Simulation summary

| formula | space group | theory | result |
|---|---|---|---|
| TaPd<sub>5</sub> | C2/m | DFT-r2SCAN | bulk elastic modulus 212 GPa |
| A15 V<sub>3</sub>Sb | - | DFT-r2SCAN | unscreened plasma frequency 1.8 eV; rms electron speed at E<sub>F</sub> 0.20 ×10⁶ m/s; total DOS at the Fermi level (both spins) 0.46 per eV per atom; λ<sub>e</sub>-ph 0.47; transport electron-phonon coupling constant 0.44; energy below which phonons contribute 50% of the transport coupling constant λ<sub>tr</sub> 29 meV |